Calculated properties

Q: What does r2SCAN+U give for MgVO3 (Cmcm)?
A: The volume of the unit cell (Z = 4) is 277.8 Å³.

Task: estimate the DFT (r2SCAN) result for orthorhombic BaSrAg4Ge2Si2 (#38).
Answer: unit-cell volume 432.3 Å³, number of formula units Z 2 and volume per atom 21.61 Å³

Q: What does r2SCAN+U+rVV10 give for cubic Na6NiBr6Cl2 (#225)?
A: The conventional cell volume is 1511 Å³ and the number of formula units Z is 4.

Q: What does DFT-PBEsol give for B2 InTe?
A: The unit cell volume (2 atoms) is 54.53 Å³.

Q: What does HSE06+D3 give for monoclinic Sb2AsS2 (#12)?
A: The unit cell volume is 481.0 Å³, the number of atoms in the cell is 20 and the volume per atom is 24.05 Å³.

Task: estimate the HSE06+D3 result for GaCl (C2/m).
Answer: cell volume V 212.5 Å³ and number of atoms in the cell 8

Q: What does DFT-PBE give for cubic Cd3ZnTe4 (#215)?
A: The unit cell volume is 276.7 Å³ and the number of formula units Z is 1.

Task: estimate the DFT (r2SCAN) result for cubic HgIn2S4 (#227).
Answer: cell volume (Z = 8) 1310 Å³ and volume per atom 23.40 Å³

Q: What does DFT-PBEsol give for Na2SrAsF (P4/mmm)?
A: The volume of the conventional unit cell (Z = 1) is 104.4 Å³ and the volume per atom is 20.88 Å³.

Q: What does hybrid DFT (HSE06) give for hexagonal ScUCo3Ge (#186)?
A: The cell volume V is 166.8 Å³, the number of formula units Z is 2 and the volume per atom is 13.90 Å³.

Q: What does SevenNet-0+D3(BJ) (machine-learned potential) give for monoclinic Hf2ZrS2Se4 (#8)?
A: The unit cell volume is 418.0 Å³ and the number of atoms in the cell is 18.

Task: estimate the MACE-MPA-0 (machine-learned potential) result for α-rhombohedral B.
Answer: unit cell volume (hexagonal axes) 258.2 Å³ and number of atoms in the cell 36